Task: estimate the GGA-PBEsol result for Ca<sub>3</sub>GeP (Pm-3m, #221).
Answer: volume of the conventional unit cell (5 atoms) 150.5 Å³

Task: estimate the HSE result for MgCdSi<sub>2</sub>SbAs<sub>3</sub> (P1, #1).
Answer: unit cell volume 201.4 Å³ and number of formula units Z 1

Q: What does r²SCAN give for GdAl<sub>23</sub>GeSi<sub>5</sub>O<sub>48</sub> (P1, #1)?
A: The conventional cell volume is 754.3 Å³ and the number of formula units Z is 1.

Q: What does GGA-PBEsol give for lead diselenide (I4/mcm, #140)?
A: The unit cell volume is 313.3 Å³, the number of formula units Z is 4 and the volume per atom is 26.11 Å³.

Q: What does r2SCAN+U give for NaCoF<sub>4</sub> (Fdd2, #43)?
A: The cell volume V is 585.1 Å³, the number of atoms in the cell is 48 and the volume per atom is 12.19 Å³.

Q: What does r²SCAN give for In4AlP4As (Cm)?
A: The unit-cell volume is 501.1 Å³ and the number of atoms in the cell is 20.

Q: What does HSE give for Ti5Mo4Al (P4/mmm)?
A: The cell volume is 157.8 Å³ and the number of formula units Z is 1.

Task: estimate the GGA-PBEsol result for AgCu<sub>2</sub>PbSe<sub>4</sub> (I-42m, #121).
Answer: conventional cell volume 383.8 Å³ and number of atoms in the cell 16

Q: What does GGA-PBE give for Sb<sub>4</sub>O<sub>5</sub>S<sub>5</sub> (P-1, #2)?
A: The unit-cell volume (Z = 1) is 330.3 Å³.

Q: What does r2SCAN+U+rVV10 give for K<sub>2</sub>PbCuCl<sub>6</sub> (P2<sub>1</sub>/c, #14)?
A: The unit cell volume is 526.6 Å³ and the number of atoms in the cell is 20.

Task: estimate the r²SCAN result for Ba<sub>3</sub>Mg<sub>4</sub>Zn<sub>4</sub> (Immm, #71).
Answer: conventional cell volume (22 atoms) 623.7 Å³

Task: estimate the HSE result for In<sub>4</sub>AlP<sub>3</sub>Sb<sub>2</sub> (Imm2, #44).
Answer: cell volume 558.3 Å³ and number of formula units Z 2